Simulation summary

r2SCAN+rVV10 predicts that C12H12Ag2CoN8 in P-42_1c, #114 has an energy above the convex hull of 195 meV per atom, an E_coh of 4.85 eV atom⁻¹ and a volumetric mass density of 2.38 g cm⁻³.